{"formula": "InTi2N2", "sg": "P4/nmm, no. 129", "xc": "r2SCAN", "unit cell volume [Å³]": 132.2, "number of atoms in the cell": 10}
{"formula": "Pb2HfZrO6", "sg": "P4/mmm", "xc": "PBEsol", "unit cell volume [Å³]": 140.9, "number of formula units Z": 1}
{"formula": "cubic thallium cadmium sulfate", "xc": "rVV10", "unit cell volume [Å³]": 1124, "number of atoms in the cell": 76, "volume per atom [Å³]": 14.79}
{"formula": "Ni4GeSi3", "sg": "R3, no. 146", "xc": "PBE", "unit cell volume (hexagonal axes) [Å³]": 287.3, "number of formula units Z": 3, "volume per atom [Å³]": 11.97}
{"formula": "Hf2S2SeTe", "sg": "P3m1, no. 156", "xc": "r2SCAN+D3(BJ)", "unit cell volume [Å³]": 150.1, "number of atoms in the cell": 6}
{"formula": "zincblende indium phosphide", "sg": "F-43m, no. 216", "xc": "PBEsol", "unit cell volume (Z = 4) [Å³]": 203.2, "volume per atom [Å³]": 25.40}
{"formula": "sodium tetrafluoroaurate", "sg": "I4/mcm, no. 140", "xc": "PBE0", "unit cell volume (Z = 4) [Å³]": 344.9}
{"formula": "Sc4GaSe2S", "sg": "P2/m", "xc": "r2SCAN", "unit cell volume [Å³]": 159.8, "number of formula units Z": 1}
{"formula": "osbornite (titanium nitride)", "xc": "PBE", "unit cell volume (8 atoms) [Å³]": 76.88}
{"formula": "AuBi3", "sg": "P4/mmm", "xc": "SevenNet-0 (machine-learned potential)", "unit cell volume (Z = 1) [Å³]": 129.0}
{"formula": "Sc5Ga2As", "sg": "Amm2, no. 38", "xc": "r2SCAN", "unit cell volume [Å³]": 653.8, "number of atoms in the cell": 32, "volume per atom [Å³]": 20.43}
{"formula": "Mn2NiZn", "sg": "Fm-3m, no. 225", "xc": "r2SCAN", "unit cell volume [Å³]": 210.4, "number of formula units Z": 4}
{"formula": "BiAlAsO6", "sg": "P-31c, no. 163", "xc": "r2SCAN", "unit cell volume [Å³]": 198.4, "number of formula units Z": 2}
{"formula": "Sr2BiTaO6", "sg": "P21/c, no. 14", "xc": "r2SCAN+rVV10", "unit cell volume [Å³]": 291.0, "number of atoms in the cell": 20}
{"formula": "Sn3As4", "sg": "P63/m, no. 176", "xc": "PBE", "unit cell volume (Z = 2) [Å³]": 471.1}
{"formula": "ZnAl2Se4", "sg": "P-42m", "xc": "r2SCAN", "unit cell volume (7 atoms) [Å³]": 167.2}